DFT results

Q: What does DFT (r2SCAN) give for tetragonal Sr2MgO2Cl2 (I4/mmm, No. 139)?
A: The basal-plane hole effective mass is 1.2 mₑ.

Task: estimate the DFT (r2SCAN) result for trigonal PaPuVO6 (P-31c, No. 163).
Answer: basal-plane hole effective mass 11 mₑ and c-axis hole mass m_h,c 3.8 mₑ

Task: estimate the r2SCAN+rVV10 result for trigonal Ba3(SH)4S (P-3m1, No. 164).
Answer: basal-plane hole effective mass 1.9 mₑ and c-axis hole mass m_h,c 16 mₑ

Task: estimate the r2SCAN+rVV10 result for tetragonal Cs4InSbBr12 (P4/mmm, No. 123).
Answer: basal-plane hole effective mass 1.1 mₑ

Q: What does DFT (r2SCAN) give for orthorhombic La2TiS5 (Pnma, No. 62)?
A: The c-axis hole mass m_h,c is 0.41 mₑ, the effective mass of holes in the b direction is 0.53 mₑ and the hole effective mass along the a axis is 1.6 mₑ.

Task: estimate the r2SCAN+rVV10 result for monoclinic Rb2Sr2US6 (C2/m, No. 12).
Answer: effective mass of holes in the b direction 1.5 mₑ, hole effective mass m_h* at 5° from the (100) normal 2.1 mₑ and m_h* (5° from c) 5.3 mₑ

Q: What does r2SCAN+U+rVV10 give for monoclinic Tl2CoBr4 (P21/m, No. 11)?
A: The hole effective mass m_h* at 18° from the (100) normal is 1.3 mₑ, the effective mass of holes in the b direction is 4.7 mₑ and the m_h* (18° from c) is 5.1 mₑ.

Q: What does r2SCAN+U+rVV10 give for monoclinic Cs2CrCl4F2 (C2/m, No. 12)?
A: The effective mass of holes in the b direction is 2.1 mₑ, the m_h* (28° from c*) is 4.6 mₑ and the m_h* at 4° from [10−1] is 6.8 mₑ.

Q: What does r2SCAN+rVV10 give for monoclinic NaNbCl6 (P21/c, No. 14)?
A: The effective mass of holes in the b direction is 3.5 mₑ, the m_h* (13° from c*) is 4.2 mₑ and the hole effective mass at 13 degrees from the crystallographic a direction is 13 mₑ.

Q: What does r2SCAN+U give for triclinic Cr5O2(PO4)2 (P-1, No. 2)?
A: The m_h* at 2° from [1−11] is 16 mₑ and the hole effective mass m_h* at 25° from the (100) normal is 39 mₑ.

Task: estimate the r2SCAN+U result for monoclinic Pr2NiZrO6 (P21/c, No. 14).
Answer: m_h* at 26° from [101] 8.0 mₑ, effective mass of holes in the b direction 9.3 mₑ and m_h* at 9° from [10−1] 23 mₑ

Task: estimate the DFT (r2SCAN) result for K2GeF6 (P63mc).
Answer: basal-plane hole effective mass 14 mₑ and c-axis hole mass m_h,c 20 mₑ

Q: What does r2SCAN+rVV10 give for rhombohedral RbK2BiBr6 (R3, No. 146)?
A: The basal-plane hole effective mass is 22 mₑ and the c-axis hole mass m_h,c is 19 mₑ.

Q: What does r2SCAN+rVV10 give for orthorhombic SrMgSnSe4 (Fdd2, No. 43)?
A: The c-axis hole mass m_h,c is 0.78 mₑ, the effective mass of holes in the b direction is 1.9 mₑ and the hole effective mass along the a axis is 2.2 mₑ.

Q: What does DFT (r2SCAN) give for swedenborgite (NaBe4SbO7)?
A: The basal-plane hole effective mass is 9.3 mₑ and the c-axis hole mass m_h,c is 2.5 mₑ.

Q: What does DFT (r2SCAN) give for orthorhombic La3GdO4Cl4 (Pmm2, No. 25)?
A: The effective mass of holes in the b direction is 2.2 mₑ, the hole effective mass along the a axis is 2.2 mₑ and the c-axis hole mass m_h,c is 3.6 mₑ.

Q: What does r2SCAN+rVV10 give for orthorhombic Sr2BiF (Cmce, No. 64)?
A: The hole effective mass along the a axis is 0.18 mₑ, the c-axis hole mass m_h,c is 0.38 mₑ and the effective mass of holes in the b direction is 0.90 mₑ.

Task: estimate the DFT (r2SCAN) result for Ag3Br2F (Cmc21).
Answer: effective mass of holes in the b direction 0.83 mₑ, hole effective mass along the a axis 1.0 mₑ and c-axis hole mass m_h,c 1.2 mₑ

Task: estimate the r2SCAN+rVV10 result for orthorhombic AsPSe3 (Ima2, No. 46).
Answer: c-axis hole mass m_h,c 0.75 mₑ, effective mass of holes in the b direction 1.6 mₑ and hole effective mass along the a axis 28 mₑ

Q: What does DFT (r2SCAN) give for monoclinic Li4ZnH6 (Cc, No. 9)?
A: The effective mass of holes in the b direction is 1.1 mₑ, the hole effective mass at 10 degrees from the crystallographic a direction is 1.8 mₑ and the m_h* (10° from c*) is 3.0 mₑ.

Task: estimate the r2SCAN+rVV10 result for monoclinic CaAgBiTe3 (P21/m, No. 11).
Answer: effective mass of holes in the b direction 0.27 mₑ and hole effective mass along the a axis 3.0 mₑ

Task: estimate the DFT (r2SCAN) result for hexagonal Cm(BF4)3 (P63/m, No. 176).
Answer: c-axis hole mass m_h,c 41 mₑ

Q: What does DFT (r2SCAN) give for rhombohedral Na4U3HfN8 (R-3m, No. 166)?
A: The basal-plane hole effective mass is 48 mₑ and the c-axis hole mass m_h,c is 49 mₑ.

Task: estimate the r2SCAN+rVV10 result for monoclinic RbBrCl6 (C2/m, No. 12).
Answer: m_h* (21° from c*) 1.5 mₑ, effective mass of holes in the b direction 2.2 mₑ and m_h* at 9° from [10−1] 5.2 mₑ